| formula | symmetry | method | result | experiment |
|---|---|---|---|---|
| Nb2WO6 | P42/mnm | r²SCAN+U | convex hull distance ΔE_hull 82 meV atom⁻¹; volumetric mass density 7.23 g/cm³ | - |
| cesium thallium cobalt bromide CsTlCoBr4 | No. 11 | r²SCAN+U+rVV10 | convex hull distance ΔE_hull 5 meV atom⁻¹; volumetric mass density 5.01 g/cm³; heat of formation with spin-orbit effects included -1.152 eV/atom | - |
| Cs2PdBr3Cl | Amm2 | r²SCAN+rVV10 | convex hull distance ΔE_hull 20 meV atom⁻¹; cohesive energy E_c 3.13 eV/atom; volumetric mass density 3.90 g/cm³ | - |
| Zn3Mn2Si4O14 | No. 15 | r²SCAN+U | convex hull distance ΔE_hull 82 meV atom⁻¹; volumetric mass density 4.09 g/cm³ | - |
| monoclinic Gd2W3O12 | - | r2SCAN | convex hull distance ΔE_hull 0.0 meV atom⁻¹; cohesive energy E_c 6.72 eV/atom; volumetric mass density 7.44 g/cm³; heat of formation with spin-orbit effects included -2.826 eV/atom | density = 7470 kg/m³, or 7.47 g/cm³, formation enthalpy = -4607 kJ/mol (298 K) |
| RbH2PO3Se | No. 8 | r2SCAN | convex hull distance ΔE_hull 0.0 meV atom⁻¹; cohesive energy E_c 4.06 eV/atom; volumetric mass density 3.17 g/cm³ | - |
| Sr2FeSbO6 | Fm-3m | r²SCAN+U | convex hull distance ΔE_hull 8 meV atom⁻¹; volumetric mass density 5.96 g/cm³; heat of formation with spin-orbit effects included -2.452 eV/atom | - |
| sodium lithium thallium bromide NaLi2TlBr6 | No. 146 | r²SCAN+rVV10 | convex hull distance ΔE_hull 19 meV atom⁻¹; cohesive energy E_c 2.83 eV/atom; volumetric mass density 4.53 g/cm³; heat of formation with spin-orbit effects included -1.257 eV/atom | - |
| Cs4AuBr3 | Cmmm | r²SCAN+rVV10 | convex hull distance ΔE_hull 60 meV atom⁻¹; cohesive energy E_c 2.99 eV/atom; volumetric mass density 4.30 g/cm³; heat of formation with spin-orbit effects included -1.547 eV/atom | - |
| K-Sr-Cd-Bi compound K2SrCdBi2 | No. 26 | r²SCAN+rVV10 | convex hull distance ΔE_hull 0.0 meV atom⁻¹; cohesive energy E_c 2.39 eV/atom; volumetric mass density 5.52 g/cm³; heat of formation with spin-orbit effects included -0.675 eV/atom | - |
| C2H10As2N2O4 | C2/c | r²SCAN+rVV10 | convex hull distance ΔE_hull 93 meV atom⁻¹; cohesive energy E_c 3.93 eV/atom; volumetric mass density 2.38 g/cm³ | - |
| cesium nickel palladium sulfide Cs2Ni2PdS4 | No. 69 | r²SCAN+rVV10 | convex hull distance ΔE_hull 4 meV atom⁻¹; cohesive energy E_c 4.03 eV/atom; volumetric mass density 4.71 g/cm³ | - |
| potassium actinium plutonium oxide K2AcPu3O12 | No. 166 | r2SCAN | convex hull distance ΔE_hull 53 meV atom⁻¹; cohesive energy E_c 5.43 eV/atom; volumetric mass density 6.64 g/cm³ | - |
| chalcopyrite BeSnAs2 | - | r2SCAN | convex hull distance ΔE_hull 0.0 meV atom⁻¹; cohesive energy E_c 3.45 eV/atom; volumetric mass density 5.18 g/cm³; heat of formation with spin-orbit effects included -0.251 eV/atom | - |
| potassium lutetium sulfide KLuS2 | No. 166 | r2SCAN | convex hull distance ΔE_hull 0.0 meV atom⁻¹; cohesive energy E_c 4.91 eV/atom; volumetric mass density 4.68 g/cm³ | - |
| SrCaMgSbAs | No. 36 | r²SCAN+rVV10 | convex hull distance ΔE_hull 0.0 meV atom⁻¹; cohesive energy E_c 3.57 eV/atom; volumetric mass density 3.96 g/cm³; heat of formation with spin-orbit effects included -1.204 eV/atom | - |